First-principles data

[r²SCAN] iron dioxide (FeO2) (I-42d, #122): net moment per formula unit = 0.00 μB
[HSE] chalcopyrite copper aluminum diselenide: net moment per formula unit = 0.00 μB
[r²SCAN+rVV10] Tl2CaPaS4 (P2/m): net moment per formula unit = 0.00 μB
[r²SCAN] Zn2Si3P4 (I4_1/amd, #141): net moment per formula unit = 0.00 μB
[HSE] calcium ferrate(IV) (CaFeO3) (P2_1/c, #14): net moment per formula unit = 0.00 μB
[r²SCAN+rVV10] LaGa3Te6 (I4/mcm): net moment per formula unit = 0.00 μB
[r²SCAN] Zr5TaC6 (zirconium tantalum carbide) (C2/m, #12): net moment per formula unit = 0.00 μB
[rev-vdW-DF2] C15 Cr2Zr: net moment per formula unit = 0.00 μB
[r²SCAN] Y6Ir2O (yttrium iridium oxide) (P2_1/c, #14) (remark: the magnetic order is undecided): net moment per formula unit = 0.32 μB
[r²SCAN] ditungsten boride (W2B) (I4_1/amd, #141): net moment per formula unit = 0.00 μB
[r²SCAN+rVV10] Cs2NbSCl5 (I4mm): net moment per formula unit = 0.00 μB
[GGA-PBE] Co15Ni8B6 (Fm-3m): net moment per formula unit = 21.81 μB
[r²SCAN+rVV10] potassium lead chloride (KPb2Cl5) (I4/mcm, #140): net moment per formula unit = 0.00 μB
[GGA-PBE] ThCr2Si2-type Co2SrP2 (I4/mmm, #139): net moment per formula unit = 0.66 μB
[GGA-PBE] CoNi2Ti2As4 (cobalt nickel titanium arsenide) (Cmce, #64): net moment per formula unit = 0.00 μB
[r²SCAN] Eu-Mg-Ag compound EuMg2Ag4 (I4/mmm, #139) (remark: another spin order may be lower): net moment per formula unit = 7.10 μB